DFT results

| Compound | Space group | Method | Result |
|---|---|---|---|
| rhombohedral NaSnAs | R3m | r2SCAN | unit cell volume (hexagonal axes) 247.4 Å³; number of atoms in the cell 9; volume per atom 27.49 Å³ |
| delta-TaN | - | LAK | cell volume V (Z = 4) 87.44 Å³ |
| hexagonal Zr3C2Cl2 | P63/mmc | r2SCAN | unit cell volume (14 atoms) 241.8 Å³ |
| monoclinic Cs2CoO3 | P21/m | r2SCAN+U | unit cell volume 287.5 Å³; number of atoms in the cell 12 |
| rhombohedral TiCo3 | R-3m | EAM (force field) | unit cell volume (hexagonal axes, 36 atoms) 452.9 Å³ |
| orthorhombic Al3TaO7 | C2221 | MACE-MPA-0 (machine-learned potential) | unit-cell volume (Z = 4) 457.4 Å³ |
| Li2CaGeO4 | I-42m | HSE06 | conventional cell volume 174.2 Å³; number of formula units Z 2 |
| orthorhombic W3Mo3B2P2 | Amm2 | PBEsol | unit cell volume 252.6 Å³; number of atoms in the cell 20 |